Task: estimate the r²SCAN result for Mg2InAl in P4/mmm.
Answer: absorption cross section per unit volume of a small sphere in water from 400 to 700 nm 4.7 μm²/μm³ and absorption cross section per unit volume of a small sphere in water from 700 to 1350 nm 2.8 μm²/μm³

Task: estimate the MACE-MPA-0 (machine-learned potential) result for In1 N1 V3 in Cmcm, No. 63.
Answer: atomic volume 13 A^3/atom

Q: What does r2SCAN+rVV10 give for amorphous Zn$_{0.42}$Ge$_{0.3}$Si$_{0.2}$In$_{0.08}$O$_{1.54}$ (remark: a learned potential made the glass)?
A: The Cahill-Pohl lower limit to the thermal conductivity at 300 K is 0.90 W/mK, the Cahill-Pohl lower limit to the thermal conductivity at high T is 0.99 W/mK, the longitudinal speed of sound is 4.78 km s⁻¹ and the transverse speed of sound is 2.51 km s⁻¹.

Task: estimate the G0W0 from r2SCAN result for Mg1 O3 V1 in Cmcm, No. 63 (start: r²SCAN).
Answer: fundamental gap from single-shot GW on top of r²SCAN 3.59 eV, minimum spin-conserving direct band gap (r2SCAN+G0W0) 3.60 eV, splitting between majority- and minority-spin conduction band minima in r²SCAN-based G0W0 0.00 eV and energy separation between the spin-up and spin-down valence band maxima in single-shot GW starting from r2SCAN 0.00 eV

Task: estimate the r²SCAN result for Fe2Ni3Ag in P4/mmm (remark: doubtful: it relaxed to a cell whose proportions differ from the given one's by over 8%).
Answer: magnetization M 1.4 Bohr magnetons per atom

Q: What does r²SCAN give for Ni1 Pd6 Pt2 in C2/m, No. 12?
A: The ρ × λ (worst axis) is 10.6 ×10⁻¹⁶ Ω m² and the transport spin polarization is 21 %.

Task: estimate the r2SCAN+rVV10 result for Cs4 P2 Pt1 in R$\bar{3}$m, No. 166.
Answer: energy above the hull (EAH) 21 meV atom⁻¹, E$_{coh}$ per atom 2.84 eV per atom, ρ 4.56 g cm⁻³ and ΔH$_{f}$ (incl. SOC) -0.502 eV per atom

Task: estimate the LDA result for Ge1 O8 Se2 in C2/m, No. 12.
Answer: atomic volume 13 A^3/atom

Q: What does r²SCAN give for the 237Np Mössbauer spectrum of Ce2 N2 Np1 Se2 in C2/m, No. 12?
A: The Np Mössbauer isomer shift with respect to NpAl$_{2}$ is -3 mm/s.

Q: What does r²SCAN give for Fe3 Ir1 Ti2 in P6$_{3}$/mmc, No. 194?
A: The hyperbolic window width is 0.00 eV and the absorptive part ε$_{2}$ of the interband dielectric function averaged from 800 to 2500 nm is 49.

Task: estimate the HSE result for a N-for-Se substitution in 2H-WSe$_{2}$.
Answer: (1−/0) CTL above the VBM 0.35 eV and (1−/0) CTL below the CBM 1.09 eV

Task: estimate the r2SCAN+rVV10 result for Fe1 H2 Mg2 O5 in P6$_{3}$/mmc, No. 194.
Answer: stabilization energy of the most stable spin configuration found, collinear or not, relative to the trial's own configuration 9.1 meV per magnetic atom, stabilisation energy of non-collinear magnetic order at fixed crystal structure 11.2 meV per magnetic atom, angle between the nearest non-collinear spins 120 deg, noncollinear (NCL) energy gain ΔE vs. the lowest collinear (CL) state 9.1 meV per magnetic atom, noncoplanar energy gain ΔE vs. the lowest collinear or coplanar spin arrangement 0.0 meV per magnetic atom and ΔE = E(FM) − E(lowest order, noncollinear included) 195 meV per magnetic atom

Task: estimate the r2SCAN+rVV10 result for Bi1 Sb4 Sc5 in Immm, No. 71.
Answer: C$_{44}$ 28.1 GPa, C$_{55}$ 69.7 GPa and C$_{66}$ 28.3 GPa

Q: What does r2SCAN+U give for Cr2 Ni3 O24 P6 V1 in R3, No. 146?
A: The plasma frequency ω$_{p}$ is 0.38 eV, the rms electron group velocity at E$_{F}$ is 0.52 ×10⁵ m/s, the resistivity–mean free path product (ρλ) is 182 ×10⁻¹⁶ Ω m², the minimum unscreened plasma frequency is 0.36 eV, the largest principal value of ω$_{p}$ is 0.43 eV and the figure of merit ρλ along the optimal transport axis is 148 ×10⁻¹⁶ Ω m².

Q: What does GW (G0W0 from r2SCAN) give for Ag1 In1 S4 Zn2 in I$\bar{4}$2m, No. 121?
A: The theoretical band gap is 2.3 eV.
As measured, Ag0.5In0.5ZnS2 (alloy) has an optical gap of 1.95 eV (solid solution of ZnS and AgInS2).

Q: What does r2SCAN+rVV10 give for F7 Ru1 Zn1 in Cmmm, No. 65?
A: The ρ is 4.50 g cm⁻³, the ΔE vs. competing phases is 292 meV atom⁻¹, the E$_{coh}$ per atom is 3.50 eV per atom and the DOS at E$_{F}$ is 0.24 per eV per atom.

Q: What does r²SCAN give for langbeinite-type Ba$_{2}$Zr$_{2}$Si$_{3}$O$_{12}$?
A: The minimum Si–O interatomic distance is 1.61 Å, the minimum Zr–O interatomic distance is 2.04 Å and the minimum Ba–O interatomic distance is 2.82 Å.

Q: What does r2SCAN+rVV10 give for the (10$\bar{1}$4) facet of Rb1 Se2 Tb1 in R$\bar{3}$m, No. 166 (terminated by Se over RbTb, from the bulk band edges) (remark: 4f levels left out)?
A: The surface IP is 4.8 eV.

Task: estimate the r²SCAN result for Ba4 Mg1 in I4/mmm, No. 139.
Answer: E$_{coh}$ per atom 2.00 eV per atom and ρ 3.30 g cm⁻³

Task: estimate the r2SCAN+rVV10 result for Cs3 I9 Nb2 in P6$_{3}$/mmc, No. 194.
Answer: CBM effective mass 22.00 mₑ

Task: estimate the GGA-PBEsol result for Y3NiGa3Si2 in P-62m.
Answer: minimum optical phonon frequency ω$_{min}$ at the Γ point (imaginary modes negative) 118.8 cm⁻¹, ρ$_{ph}$(300 K) in the ab plane 34.21 μΩ·cm, phonon-limited electrical resistivity ρ$_{c}$ at 300 K 44.28 μΩ·cm, dimensionless electron–phonon coupling λ$_{el}$-ph 0.338 and electron mean free path at 300 K 6.212 nm

Q: What does r2SCAN+U give for O8 Ru1 Ti3 in Cm, No. 8?
A: The E$_{form}$ is -2.8 eV per atom.

Task: estimate the r²SCAN result for O11 Sr2 V2 Zr2 in R32, No. 155.
Answer: modulus of rigidity 32 GPa and Young modulus 86 GPa

Q: What does r2SCAN+U give for Co3 O8 Zn2 in P6$_{3}$mc, No. 186?
A: The m$_{e}$* (∥ ab) is 7.4 mₑ.

Q: What does r2SCAN+rVV10 with HSE06 band edges give for a GaSb(110) (F$\bar{4}$3m)/Cu$_{2}$GeS$_{3}$(010) (Cc) heterostructure?
A: The valence band lineup (film measured from the substrate) is 0.371 eV and the conduction band lineup (film measured from the substrate) is -0.245 eV.

Q: What does HSE give for a Li-for-Sr substitution in B4 O11 Sc2 Sr2 in P$\bar{1}$, No. 2 (remark: further charges may be stable)?
A: The (1−/0) CTL above the VBM is 0.87 eV and the (1−/0) CTL below the CBM is 5.59 eV.

Task: estimate the GGA-PBEsol result for Al1 La1 Mg1 Pb2 in P3m1, No. 156.
Answer: minimum optical phonon frequency ω$_{min}$ at the Γ point (imaginary modes negative) 52.58 cm⁻¹

Task: estimate the r2SCAN+rVV10 result for La3 Sn1 Te2 in Immm, No. 71.
Answer: unscreened free-carrier plasma energy ħω_p 3.23 eV, lowest principal unscreened plasma frequency 3.09 eV, lowest plasmon energy ħω_pl 0.86 eV, energy width of the transparent range above the plasmon 0.00 eV, solar absorptance of an opaque sample 63 % and visible transmittance T$_{vis}$ at a film thickness of 10 nm 42 %

Task: estimate the HSE result for C8H8HoNO9 in P-1 (remark: 4f levels left out).
Answer: theoretical minimum vertical gap between the valence and conduction bands 3.85 eV

Task: estimate the MACE-MPA-0 (machine-learned potential) result for Au2 Cu2 Sn1 in I4mm, No. 107.
Answer: elastic stiffness c44 23.93 GPa and polycrystalline Poisson's ratio ν (Hill average) 0.445

Task: estimate the optB88-vdW result for Ca1 Ge1 In1 Rh3 in P$\bar{6}$m2, No. 187 (remark: doubtful).
Answer: density of states within about 0.2 eV of the Fermi energy 0.680 states/eV per atom

Q: What does r²SCAN give for the (11$\bar{2}$0) facet of Bi6 O12 Te1 in R$\bar{3}$, No. 148 (terminated by Bi over O and O)?
A: The change in distance of the outermost Bi atoms from the slab midplane on relaxation is -0.15 Å.